Crystal	Symmetry	Case	Method	Remark	Result
B2 RuAl	Pm-3m	uniaxially strained by -3% along [111]	HSE06	-	lowest q = 0 optical phonon frequency ν_opt (minus sign if imaginary) 308.1 cm^-1
SnSi3	Cm	+1.5% biaxial strain in the (001) plane	HSE06	-	lowest q = 0 optical phonon frequency ν_opt (minus sign if imaginary) 65.63 cm^-1
tetragonal Ba2ScTaO6	P4/mmm	-	SOGGA	-	lowest q = 0 optical phonon frequency ν_opt (minus sign if imaginary) 79.16 cm^-1; mean clamped-ion dielectric constant 5.111; directionally averaged long-wavelength refractive index 2.261; optical anisotropy Δn (ne − no) 0.021
tetragonal Al4NSb3	I-42m	uniaxially strained by +4.5% along [110]	LDA	-	lowest q = 0 optical phonon frequency ν_opt (minus sign if imaginary) 82.33 cm^-1
cubic Rh7Ga	Fm-3m	+2.4% strain along the [001] axis, no transverse cell relaxation	GFN1-xTB (tight binding)	-	lowest q = 0 optical phonon frequency ν_opt (minus sign if imaginary) 100.4 cm^-1
monoclinic CdTa2O6	C2/m	-	PET-OMAD-S (machine-learned potential)	-	lowest q = 0 optical phonon frequency ν_opt (minus sign if imaginary) 80.87 cm^-1; Tr(κL)/3 at 300 K 4.080 W/m·K; direction-averaged lattice contribution to the thermal conductivity at 300 K with every element isotopically pure 4.091 W/m·K
monoclinic Ag3Al5	P2/m	-	EAM (force field)	doubtful: it relaxed to a cell whose proportions differ from the given one's by over 8%	lowest q = 0 optical phonon frequency ν_opt (minus sign if imaginary) 68.56 cm^-1
rhombohedral YInS2	R-3m	-	optB88-vdW	-	lowest q = 0 optical phonon frequency ν_opt (minus sign if imaginary) 46.03 cm^-1
tetragonal Ti4PtLi	P4/mmm	-	GGA-PBEsol	-	lowest q = 0 optical phonon frequency ν_opt (minus sign if imaginary) 115.9 cm^-1
tetragonal ZrTiAg	I4mm	uniaxially strained by -1% along [100]	PET-OMat-S (machine-learned potential)	-	lowest q = 0 optical phonon frequency ν_opt (minus sign if imaginary) 114.0 cm^-1
orthorhombic WP	-	-	r²SCAN	-	lowest q = 0 optical phonon frequency ν_opt (minus sign if imaginary) 124.6 cm^-1
cubic ZrRuFeSi	F-43m	-	optPBE-vdW	-	lowest q = 0 optical phonon frequency ν_opt (minus sign if imaginary) 221.3 cm^-1
trigonal Hf3PtS3Se5	P3m1	+2% (0001) biaxial strain	r2SCAN+rVV10	-	lowest q = 0 optical phonon frequency ν_opt (minus sign if imaginary) 16.30 cm^-1
cubic Ba4O3	P-43m	-	PET-OMat-S+D3(BJ) (machine-learned potential)	-	lowest q = 0 optical phonon frequency ν_opt (minus sign if imaginary) 76.60 cm^-1; Tr(κL)/3 at 300 K 3.556 W/m·K; direction-averaged lattice contribution to the thermal conductivity at 300 K with every element isotopically pure 3.568 W/m·K
tetragonal BeOsGe	I4mm	-	MACE-MPA-0 (machine-learned potential)	-	lowest q = 0 optical phonon frequency ν_opt (minus sign if imaginary) 163.0 cm^-1
orthorhombic Cs2PdBr3Cl	Amm2	-	LC-ωPBE	-	lowest q = 0 optical phonon frequency ν_opt (minus sign if imaginary) 48.67 cm^-1